DFT results

DFT-r2SCAN run on Sn0.619Hf0.381O2 (space group P42/mnm), statistically disordered mixed crystal finished: mean nearest neighbour distances (Sn–O) = 2.07 Å, mean nearest neighbour distances (Hf–O) = 2.09 Å
DFT-r2SCAN run on Cd0.75Mg0.25SiAs2 (space group I-42d), random alloy finished: mean nearest neighbour distances (Cd–As) = 2.65 Å, mean nearest neighbour distances (Mg–As) = 2.61 Å
DFT-r2SCAN run on RhGa0.733Mg0.267 (space group Pm-3m), statistically disordered mixed crystal finished: mean nearest neighbour distances (Rh–Ga) = 2.60 Å, mean nearest neighbour distances (Rh–Mg) = 2.65 Å
DFT-r2SCAN run on FePt0.25Pd0.75 (space group P4/mmm), statistically disordered mixed crystal finished: mean nearest neighbour distances (Fe–Pt) = 2.67 Å, mean nearest neighbour distances (Fe–Pd) = 2.68 Å, mean nearest neighbour distances (Pt–Pt) = 2.74 Å, mean nearest neighbour distances (Pt–Pd) = 2.72 Å, mean nearest neighbour distances (Pd–Pd) = 2.71 Å
r²SCAN+rVV10 run on MoSe0.5Te1.5 (space group P63/mmc), statistically disordered mixed crystal finished: mean nearest neighbour distances (Mo–Se) = 2.54 Å, mean nearest neighbour distances (Mo–Te) = 2.72 Å
r²SCAN+U run on LaV0.125Ti0.875O3 (space group P21/c), random alloy finished: mean nearest neighbour distances (V–O) = 2.10 Å, mean nearest neighbour distances (Ti–O) = 2.04 Å
r²SCAN+rVV10 run on Cu2Cd0.1Zn0.9GeTe4 (space group I-42m), statistically disordered mixed crystal finished: mean nearest neighbour distances (Cd–Te) = 2.81 Å, mean nearest neighbour distances (Zn–Te) = 2.65 Å